We ran DFT-r2SCAN on PtB (P-3m1) and found that its principal EFG component Vzz at the B site is -0.58 ×10²¹ V/m², its asymmetry parameter of the electric field gradient at B is 0.00, its B quadrupolar coupling magnitude is 0.565 MHz and its highest nuclear quadrupole resonance frequency of boron is 0.283 MHz.
When LiHSeO₃ (lithium hydrogen selenite) (#19) is calculated with DFT-r2SCAN, the principal EFG component Vzz at the Li site is 0.101 ×10²¹ V/m², the asymmetry parameter of the electric field gradient at Li is 0.35, the Li quadrupolar coupling magnitude is 0.097 MHz, the highest nuclear quadrupole resonance frequency of lithium is 0.050 MHz, the principal EFG component Vzz at the H site is 2.48 ×10²¹ V/m² and the asymmetry parameter of the electric field gradient at H is 0.20.
When La₃Pd₆Al₂ (#229) is calculated with DFT-r2SCAN, the principal EFG component Vzz at the La site is 14.6 ×10²¹ V/m², the asymmetry parameter of the electric field gradient at La is 0.00, the La quadrupolar coupling magnitude is 72.5 MHz, the highest nuclear quadrupole resonance frequency of lanthanum is 15.5 MHz, the principal EFG component Vzz at the Pd site is 11.0 ×10²¹ V/m² and the asymmetry parameter of the electric field gradient at Pd is 0.68.
When La₃Ag₂Zn₂ (#71) is calculated with DFT-r2SCAN, the principal EFG component Vzz at the Ag site is 12.6 ×10²¹ V/m², the asymmetry parameter of the electric field gradient at Ag is 0.36, the principal EFG component Vzz at the Zn site is 6.15 ×10²¹ V/m², the asymmetry parameter of the electric field gradient at Zn is 0.17, the Zn quadrupolar coupling magnitude is 18.2 MHz and the highest nuclear quadrupole resonance frequency of zinc is 5.42 MHz.
We ran DFT-r2SCAN on LiSi₂BO₆ (#72) and found that its principal EFG component Vzz at the B site is 0.132 ×10²¹ V/m², its asymmetry parameter of the electric field gradient at B is 0.95, its B quadrupolar coupling magnitude is 0.130 MHz and its highest nuclear quadrupole resonance frequency of boron is 0.074 MHz.
When ScRu2Al (P4/mmm) is calculated with DFT-r2SCAN, the principal EFG component Vzz at the Sc site is 1.40 ×10²¹ V/m², the asymmetry parameter of the electric field gradient at Sc is 0.00, the Sc quadrupolar coupling magnitude is 7.44 MHz, the highest nuclear quadrupole resonance frequency of scandium is 1.59 MHz, the principal EFG component Vzz at the Ru site is 4.03 ×10²¹ V/m² and the asymmetry parameter of the electric field gradient at Ru is 0.99.
We ran DFT-r2SCAN on ZrMnCo₂Ir₂Al₂ (#115) and found that its principal EFG component Vzz at the Co site is -1.29 ×10²¹ V/m², its Co quadrupolar coupling magnitude is 13.1 MHz and its highest nuclear quadrupole resonance frequency of cobalt is 2.80 MHz.
We ran DFT-r2SCAN on Ti₇Co₃ (#186) and found that its principal EFG component Vzz at the Co site is 9.05 ×10²¹ V/m², its asymmetry parameter of the electric field gradient at Co is 0.32, its Co quadrupolar coupling magnitude is 91.9 MHz and its highest nuclear quadrupole resonance frequency of cobalt is 19.5 MHz.
We ran DFT-r2SCAN on Ba₂Pt₃SnO₁₂ (#8) and found that its principal EFG component Vzz at the Sn site is 6.58 ×10²¹ V/m² and its asymmetry parameter of the electric field gradient at Sn is 0.12.
When TaFe2B2 (P21/m) is calculated with DFT-r2SCAN, the principal EFG component Vzz at the Ta site is 12.4 ×10²¹ V/m², the asymmetry parameter of the electric field gradient at Ta is 0.79, the Ta quadrupolar coupling magnitude is 953 MHz and the highest nuclear quadrupole resonance frequency of tantalum is 191 MHz.
We ran r2SCAN+rVV10 on KAg₃TiS₄ (#215) and found that its principal EFG component Vzz at the K site is 0.00 ×10²¹ V/m², its principal EFG component Vzz at the Ag site is -4.73 ×10²¹ V/m², its asymmetry parameter of the electric field gradient at Ag is 0.00, its principal EFG component Vzz at the Ti site is 0.00 ×10²¹ V/m², its principal EFG component Vzz at the S site is -4.23 ×10²¹ V/m² and its asymmetry parameter of the electric field gradient at S is 0.00.
We ran DFT-r2SCAN on Y3Fe6CoNi2 (R-3m) and found that its principal EFG component Vzz at the Fe site is -5.98 ×10²¹ V/m², its asymmetry parameter of the electric field gradient at Fe is 0.24, its principal EFG component Vzz at the Co site is -3.38 ×10²¹ V/m², its asymmetry parameter of the electric field gradient at Co is 0.00, its Co quadrupolar coupling magnitude is 34.4 MHz and its highest nuclear quadrupole resonance frequency of cobalt is 7.36 MHz.
When Sr₃Pd₂In₉ (#71) is calculated with DFT-r2SCAN, the principal EFG component Vzz at the Pd site is -2.17 ×10²¹ V/m², the asymmetry parameter of the electric field gradient at Pd is 0.67, the Pd quadrupolar coupling magnitude is 34.6 MHz and the highest nuclear quadrupole resonance frequency of palladium is 9.67 MHz.
We ran DFT-r2SCAN on BaCu₂Sn₂ (#129) and found that its principal EFG component Vzz at the Ba site is 3.15 ×10²¹ V/m², its asymmetry parameter of the electric field gradient at Ba is 0.00, its Ba quadrupolar coupling magnitude is 18.0 MHz and its highest nuclear quadrupole resonance frequency of barium is 8.99 MHz.
We ran DFT-r2SCAN on Y₇Pd₃ (#186) and found that its principal EFG component Vzz at the Pd site is 12.5 ×10²¹ V/m², its asymmetry parameter of the electric field gradient at Pd is 0.11, its Pd quadrupolar coupling magnitude is 199 MHz and its highest nuclear quadrupole resonance frequency of palladium is 59.6 MHz.
We ran DFT-r2SCAN on Pd₁₂Zn₃As (#123) and found that its principal EFG component Vzz at the As site is 1.90 ×10²¹ V/m², its asymmetry parameter of the electric field gradient at As is 0.00, its As quadrupolar coupling magnitude is 14.3 MHz and its highest nuclear quadrupole resonance frequency of arsenic is 7.15 MHz.